DFT results

Calculations on CrWF<sub>6</sub> (R-3, rhombohedral) with HSE06 yield a sizes of the largest moments within atomic spheres (Cr) of 2.38 μB and a sizes of the largest moments within atomic spheres (W) of 1.50 μB.